{"formula": "Ba2Mg4AgSn3", "sg": "#115", "xc": "DFT (r2SCAN)", "unscreened free-carrier plasma energy ħω_p [eV]": 2.88, "lowest principal unscreened plasma frequency [eV]": 1.79, "first (lowest) plasmon energy [eV]": 10.75, "total solar absorptance of an opaque surface [%]": 51, "visible transmittance T_vis at a film thickness of 10 nm [%]": 29, "hyperbolic bandwidth [eV]": 0.14}
{"formula": "MoCoRu2", "sg": "P4/mmm", "xc": "DFT (r2SCAN)", "unscreened free-carrier plasma energy ħω_p [eV]": 5.45, "first (lowest) plasmon energy [eV]": 10.12, "negative of the ratio of the real to the imaginary part of the permittivity at 633 nm": 0.23, "total solar absorptance of an opaque surface [%]": 28, "visible transmittance T_vis at a film thickness of 10 nm [%]": 7, "average interband ε₂ between 800 and 2500 nm": 81}